formula & symmetry & method & remark & result \\
\hline
InGeP & R3m & PBEsol & - & volume of the unit cell (hexagonal axes) 196.8 Å³; number of atoms in the cell 9 \\
Y$_{3}$CuO$_{5}$ & P31m & r2SCAN & - & volume of the unit cell 412.0 Å³; number of formula units Z 3; volume per atom 15.26 Å³ \\
UO$_{2}$F$_{2}$ & R$\bar{3}$m & r2SCAN & - & volume of the unit cell (hexagonal axes, 15 atoms) 249.4 Å³ \\
Sr$_{3}$PbS$_{4}$ & P4/mmm & PET-OMat-S+D3(BJ) (machine-learned potential) & - & volume of the unit cell (8 atoms) 213.7 Å³ \\
Ag$_{2}$SbTe$_{2}$ & Pm & r²SCAN+rVV10 & - & volume of the unit cell 142.3 Å³; number of atoms in the cell 5 \\
Ni$_{2}$Au & P$\bar{3}$m1 & PBEsol & - & volume of the unit cell (3 atoms) 38.86 Å³ \\
AlB5N3P3 & Amm2 & LDA & - & volume of the unit cell 295.7 Å³; number of formula units Z 2; volume per atom 12.32 Å³ \\
Mn$_{3}$Pt & Pm$\bar{3}$n & SevenNet-l3i5 (machine-learned potential) & - & volume of the unit cell (8 atoms) 111.0 Å³; volume per atom 13.88 Å³ \\
K2CuSb & Cmcm & PBE+U & - & volume of the unit cell (Z = 4) 539.1 Å³ \\
TaNbPt$_{2}$Pd$_{8}$ & C2/m & MACE-MPA-0 (machine-learned potential) & - & volume of the unit cell 376.4 Å³; number of formula units Z 2 \\
Si & - & r2SCAN & - & volume of the unit cell (8 atoms) 161.4 Å³ \\
Ba$_{3}$MgO$_{4}$ & R$\bar{3}$c & PBEsol & - & volume of the unit cell (hexagonal axes, Z = 6) 879.4 Å³; volume per atom 18.32 Å³ \\
Cs$_{2}$Na$_{3}$(CN$_{2}$)$_{2}$(N$_{3}$) & Fmm2 & r2SCAN & - & volume of the unit cell (Z = 4) 918.4 Å³ \\
Mg$_{2}$Y & I4/mmm & LDA & - & volume of the unit cell 145.7 Å³; number of formula units Z 2 \\
CdZn$_{7}$P$_{8}$Se$_{8}$S$_{16}$ & C2 & r²SCAN+D4 & - & volume of the unit cell (80 atoms) 1714 Å³ \\
Y$_{2}$SnS & I4$_{1}$/amd & HSE06 & - & volume of the unit cell 413.2 Å³; number of atoms in the cell 16 \\
Mg$_{2}$Ir$_{5}$SnB$_{2}$ & P4/mbm & r2SCAN & - & volume of the unit cell (Z = 2) 274.4 Å³ \\
KY7Mo8F48 & P-1 & r²SCAN+U & - & volume of the unit cell 1051 Å³; number of formula units Z 1; volume per atom 16.42 Å³ \\
kesterite Cu$_{2}$ZnGeSe$_{4}$ & - & PBEsol & - & volume of the unit cell 342.2 Å³; number of formula units Z 2; volume per atom 21.39 Å³ \\
LiTaRuSi & F$\bar{4}$3m & r2SCAN & - & volume of the unit cell (16 atoms) 217.6 Å³; volume per atom 13.60 Å³ \\
CdCoO$_{2}$ & P4/nmm & LDA & not the ground state & volume of the unit cell 87.18 Å³; number of atoms in the cell 8 \\
In$_{2}$AlPSb$_{2}$ & Cm & PBE & - & volume of the unit cell (Z = 4) 730.3 Å³; volume per atom 30.43 Å³ \\
PbCdI4 & R-3m, rhombohedral & LDA & - & volume of the unit cell (hexagonal axes) 657.4 Å³; number of formula units Z 3; volume per atom 36.52 Å³ \\
InN & F$\bar{4}$3m & PBE & - & volume of the unit cell (Z = 4) 129.1 Å³ \\
NaPt3In5Ga & P-3m1 & r²SCAN+rVV10 & - & volume of the unit cell 453.0 Å³; number of formula units Z 2 \\
YHO2 & P21/m & r2SCAN & - & volume of the unit cell 88.21 Å³; number of atoms in the cell 8; volume per atom 11.03 Å³ \\
MnPtNi$_{6}$ & P4/mmm & MACE-MPA-0 (machine-learned potential) & - & volume of the unit cell 94.53 Å³; number of formula units Z 1 \\
TlSe-type InGaSe$_{2}$ & - & PET-OMAD-S (machine-learned potential) & - & volume of the unit cell 393.5 Å³; number of formula units Z 4 \\
Ti$_{3}$MnPd$_{12}$ & P4/mmm & r2SCAN & - & volume of the unit cell (16 atoms) 236.8 Å³ \\
Sc5CuSe2S6 & R3m & r2SCAN & - & volume of the unit cell (hexagonal axes) 919.4 Å³; number of formula units Z 3; volume per atom 21.89 Å³ \\
In$_{2}$Al$_{2}$P$_{3}$As & Pmm2 & PBE & - & volume of the unit cell (8 atoms) 192.9 Å³ \\
In$_{2}$GaPBi$_{2}$ & F222 & PBEsol & - & volume of the unit cell 752.2 Å³; number of formula units Z 4 \\